Calculated properties

We ran r2SCAN+U+rVV10 on MnPb$_{2}$I$_{6}$ (#162) and found that its monolayer ionization potential is 6.44 eV, its monolayer electron affinity is 3.40 eV, its M$_{tot}$ (monolayer) is 5 μB per formula unit, its geometric thickness of one layer (without vdW radii) is 3.55 Å, its lattice strain on going from bulk to free-standing monolayer is 0.0 % and its interlayer spacing in the crystal is 6.98 Å.
When ScTeCl (#59) is calculated with r2SCAN+rVV10, the monolayer ionization potential is 5.24 eV, the monolayer electron affinity is 4.54 eV, the geometric thickness of one layer (without vdW radii) is 5.44 Å, the interlayer spacing in the crystal is 7.63 Å and the shortest distance between atoms in adjacent layers is 3.85 Å.